Calculated properties

compound; symmetry; functional; result
ordered TiAgCuAl0.25Ga0.75; P-43m; PET-OMAD-S (machine-learned potential); "unit cell volume 234.7 Å³; number of atoms in the cell 16"
K2Li3Br5; C2/m; DFT-HSE06; "unit cell volume 555.7 Å³; number of formula units Z 2; volume per atom 27.78 Å³"
GdInBr6; C2; r2SCAN+rVV10; "unit-cell volume 526.9 Å³; number of formula units Z 2"
Li4TiO4; Cmcm; DFT-HSE06; unit cell volume (36 atoms) 355.0 Å³
Ba3Sc2Cr2As2O5; I4/mmm; DFT-r2SCAN; "cell volume V 503.8 Å³; number of formula units Z 2"
Ga2MoO5; P-1; DFT-r2SCAN; cell volume V (32 atoms) 361.0 Å³
Fe2Co3Si; P-3m1; DFT-r2SCAN; "volume of the unit cell (6 atoms) 66.96 Å³; volume per atom 11.16 Å³"
LaMg2Ag4; I4/mmm; r2SCAN+rVV10; cell volume (Z = 2) 287.0 Å³